DFT results

With rVV10, we obtain for triclinic C<sub>4</sub>H<sub>4</sub>Cl<sub>2</sub> [P-1] a cell volume V (Z = 2) of 258.2 Å³.
With r2SCAN, we obtain for MoPt2 [Immm] a cell volume V of 90.66 Å³ and a number of atoms in the cell of 6.
With rVV10, we obtain for tetragonal CClN [I4mm] a cell volume V of 135.0 Å³, a number of atoms in the cell of 6 and a volume per atom of 22.50 Å³.
With r2SCAN, we obtain for Zr3Ti2Mn3 [R3m] a cell volume V (hexagonal axes, 72 atoms) of 1304 Å³ and a volume per atom of 18.11 Å³.
Calculations on Ca2Sc3S6 [C2/m] with PBEsol yield a cell volume V (22 atoms) of 454.9 Å³.
With r2SCAN, we obtain for GaAl3O6 [R3] a cell volume V (hexagonal axes) of 263.2 Å³ and a number of formula units Z of 3.
With rigid-ion Morse (force field), we obtain for BaCa3Zr2Ti2O12 [R3m] a cell volume V (hexagonal axes) of 779.4 Å³, a number of formula units Z of 3 and a volume per atom of 12.99 Å³.
With Stillinger-Weber (force field), we obtain for CdHgSeTe [R3m] a cell volume V (hexagonal axes, 12 atoms) of 368.1 Å³ and a volume per atom of 30.67 Å³.